{"compound": "rhombohedral beryllium zinc sulfide Be2Zn5S7", "space_group": "R3m", "method": "PBEsol+D4", "cell volume V (hexagonal axes, 42 atoms) [Å³]": 733.8}